Calculated properties

Task: estimate the r2SCAN+rVV10 result for amorphous 76.5SiO$_2$-23.5Y$_2$O$_3$ (mol%) (remark: a learned potential made the glass).
Answer: S$_{vib}$ at room temperature 2.00 k_B per atom and zero-point energy per atom 88.9 meV per atom

Q: What does r2SCAN+rVV10 give for amorphous Si81H19 at 2.246 g/cm³ (remark: a learned potential made the glass)?
A: The S$_{vib}$ at room temperature is 2.16 k_B per atom and the zero-point energy per atom is 87.2 meV per atom.

Task: estimate the DFT (r2SCAN) result for Co$_{64}$Fe$_{19}$B$_{17}$ glass (remark: a learned potential made the glass; some cells are partly ordered).
Answer: S$_{vib}$ at room temperature 3.12 k_B per atom and zero-point energy per atom 46.6 meV per atom

Task: estimate the r2SCAN+rVV10 result for amorphous B74N26 at 3.061 g/cm³ (remark: a learned potential made the glass; the glass is under strong stress).
Answer: S$_{vib}$ at room temperature 0.654 k_B per atom and zero-point energy per atom 141 meV per atom

Task: estimate the r2SCAN+rVV10 result for amorphous Ta65La35 oxide (remark: a learned potential made the glass).
Answer: S$_{vib}$ at room temperature 2.68 k_B per atom and zero-point energy per atom 65.9 meV per atom

Task: estimate the r2SCAN+rVV10 result for amorphous Zr83Si17 oxide (remark: a learned potential made the glass).
Answer: S$_{vib}$ at room temperature 2.16 k_B per atom and zero-point energy per atom 74.1 meV per atom

Task: estimate the r2SCAN+rVV10 result for amorphous As45Se55 (remark: a learned potential made the glass).
Answer: S$_{vib}$ at room temperature 5.02 k_B per atom and zero-point energy per atom 26.3 meV per atom

Q: What does r2SCAN+rVV10 give for amorphous 40.9Ta$_2$O$_5$-54TiO$_2$-5.1Sc$_2$O$_3$ (mol%) (remark: a learned potential made the glass)?
A: The S$_{vib}$ at room temperature is 2.31 k_B per atom and the zero-point energy per atom is 72.8 meV per atom.

Task: estimate the r2SCAN+rVV10 result for amorphous 34.6Al$_2$O$_3$-52.9HfO$_2$-12.5La$_2$O$_3$ (mol%) (remark: a learned potential made the glass).
Answer: S$_{vib}$ at room temperature 2.20 k_B per atom and zero-point energy per atom 75.2 meV per atom

Q: What does r2SCAN+rVV10 give for amorphous 61.7ZnO-31.9SnO$_2$-6.4Ga$_2$O$_3$ (mol%) (remark: a learned potential made the glass)?
A: The S$_{vib}$ at room temperature is 2.62 k_B per atom and the zero-point energy per atom is 63.0 meV per atom.

Q: What does r2SCAN+rVV10 give for amorphous 86.9In$_2$O$_3$-13.1ZnO (mol%) (remark: a learned potential made the glass)?
A: The S$_{vib}$ at room temperature is 2.73 k_B per atom and the zero-point energy per atom is 59.3 meV per atom.

Q: What does r2SCAN+rVV10 give for amorphous Ge$_{24}$Ag$_9$Te$_{67}$ (remark: a learned potential made the glass)?
A: The S$_{vib}$ at room temperature is 5.82 k_B per atom and the zero-point energy per atom is 18.7 meV per atom.

Task: estimate the r2SCAN+rVV10 result for amorphous 85TiO$_2$-15PbO (mol%) (remark: a learned potential made the glass).
Answer: S$_{vib}$ at room temperature 2.32 k_B per atom and zero-point energy per atom 70.4 meV per atom

Q: What does r2SCAN+rVV10 give for amorphous 60.2SnO$_2$-32.3SiO$_2$-7.5Al$_2$O$_3$ (mol%) (remark: a learned potential made the glass)?
A: The S$_{vib}$ at room temperature is 2.07 k_B per atom and the zero-point energy per atom is 82.1 meV per atom.

Q: What does r2SCAN+rVV10 give for amorphous La$_{18.18}$Hf$_{18.18}$O$_{63.64}$ (remark: a learned potential made the glass)?
A: The S$_{vib}$ at room temperature is 2.83 k_B per atom and the zero-point energy per atom is 58.1 meV per atom.

Q: What does r2SCAN+rVV10 give for amorphous Si$_{68}$N$_{12}$H$_{20}$ (mass density 2.412 g cm⁻³) (remark: a learned potential made the glass)?
A: The S$_{vib}$ at room temperature is 1.86 k_B per atom and the zero-point energy per atom is 101 meV per atom.

Q: What does r2SCAN+rVV10 give for amorphous Si$_{59}$C$_{30}$H$_{11}$ (mass density 2.535 g cm⁻³) (remark: a learned potential made the glass)?
A: The S$_{vib}$ at room temperature is 1.54 k_B per atom and the zero-point energy per atom is 104 meV per atom.

Q: What does r2SCAN+rVV10 give for amorphous Al79Ti14La7 oxide (remark: a learned potential made the glass)?
A: The S$_{vib}$ at room temperature is 1.74 k_B per atom and the zero-point energy per atom is 86.1 meV per atom.

Q: What does r2SCAN+rVV10 give for amorphous Ge$_6$S$_{57}$Se$_{37}$ (remark: a learned potential made the glass)?
A: The S$_{vib}$ at room temperature is 4.45 k_B per atom and the zero-point energy per atom is 35.9 meV per atom.

Q: What does r2SCAN+rVV10 give for amorphous 60Ta$_2$O$_5$-40TiO$_2$ (mol%) (remark: a learned potential made the glass)?
A: The S$_{vib}$ at room temperature is 2.38 k_B per atom and the zero-point energy per atom is 72.2 meV per atom.

Task: estimate the DFT (r2SCAN) result for Zr$_{67}$B$_{22}$Nb$_{11}$ glass (remark: a learned potential made the glass).
Answer: S$_{vib}$ at room temperature 3.82 k_B per atom and zero-point energy per atom 39.4 meV per atom

Q: What does r2SCAN+rVV10 give for amorphous Al$_{0.58}$Si$_{0.42}$O$_{0.684}$N$_{0.684}$ (remark: a learned potential made the glass)?
A: The S$_{vib}$ at room temperature is 1.43 k_B per atom and the zero-point energy per atom is 100 meV per atom.

Q: What does r2SCAN+rVV10 give for amorphous 75ZnO-25HfO$_2$ (mol%) (remark: a learned potential made the glass)?
A: The S$_{vib}$ at room temperature is 2.78 k_B per atom and the zero-point energy per atom is 59.8 meV per atom.

Q: What does r2SCAN+rVV10 give for amorphous Sb$_{31}$Ge$_{22}$Se$_{47}$ (remark: a learned potential made the glass)?
A: The S$_{vib}$ at room temperature is 5.15 k_B per atom and the zero-point energy per atom is 24.0 meV per atom.

Task: estimate the DFT (r2SCAN) result for Ca$_{60}$Al$_{40}$ glass (remark: a learned potential made the glass).
Answer: S$_{vib}$ at room temperature 4.34 k_B per atom and zero-point energy per atom 28.8 meV per atom

Q: What does r2SCAN+rVV10 give for amorphous 43.6BaO-21.2Al$_2$O$_3$-35.2HfO$_2$ (mol%) (remark: a learned potential made the glass)?
A: The S$_{vib}$ at room temperature is 2.68 k_B per atom and the zero-point energy per atom is 67.1 meV per atom.

Task: estimate the DFT (r2SCAN) result for amorphous Fe65B28C7 (remark: a learned potential made the glass).
Answer: S$_{vib}$ at room temperature 2.61 k_B per atom and zero-point energy per atom 59.0 meV per atom

Q: What does r2SCAN+rVV10 give for amorphous Ge$_{35}$Sn$_{12}$S$_{53}$ (remark: a learned potential made the glass)?
A: The S$_{vib}$ at room temperature is 4.16 k_B per atom and the zero-point energy per atom is 34.8 meV per atom.

Q: What does r2SCAN+rVV10 give for amorphous Sb$_{60}$S$_{40}$ (remark: a learned potential made the glass)?
A: The S$_{vib}$ at room temperature is 4.93 k_B per atom and the zero-point energy per atom is 26.9 meV per atom.

Q: What does r2SCAN+rVV10 give for amorphous Hf52Y48 oxide (remark: a learned potential made the glass)?
A: The S$_{vib}$ at room temperature is 2.53 k_B per atom and the zero-point energy per atom is 63.3 meV per atom.

Task: estimate the r2SCAN+rVV10 result for amorphous N$_{36}$C$_{35}$Si$_{29}$ (mass density 2.783 g cm⁻³) (remark: a learned potential made the glass).
Answer: S$_{vib}$ at room temperature 1.063 k_B per atom and zero-point energy per atom 124 meV per atom

Task: estimate the r2SCAN+rVV10 result for amorphous 36.8In$_2$O$_3$-34.2Ga$_2$O$_3$-29.1ZnO (mol%) (remark: a learned potential made the glass).
Answer: S$_{vib}$ at room temperature 2.59 k_B per atom and zero-point energy per atom 64.0 meV per atom